Calculations on langasite-type Sr3Al3TaSi2O14 with hybrid DFT (HSE06) yield a cell volume of 294.6 Å³ and a number of atoms in the cell of 23.